Formula	Space group	Method	Result
NbZr2B4	Immm	DFT-PBEsol	reflectance at 589 nm 52.88 %; refractive index at 589 nm 3.393; extinction coefficient at 589 nm 3.083; refractive index at 193 nm 2.149; extinction coefficient at 193 nm 2.210
La4As	Pm-3m	SevenNet-0 (machine-learned potential)	shear modulus (Hill average) 9.68 GPa; Young's modulus (Hill average) 26.78 GPa; elastic constant C11 74.19 GPa; elastic constant C12 19.85 GPa; elastic constant C44 4.02 GPa; Poisson's ratio (Hill average) 0.382